When fluorite-type CoSi2 is calculated with LAK, the volume of the unit cell is 152.6 Å³ and the number of atoms in the cell is 12. When Pd4Sc5Zn (P4/mmm) is calculated with DFT-r2SCAN, the volume of the unit cell is 179.7 Å³, the number of formula units Z is 1 and the volume per atom is 17.97 Å³.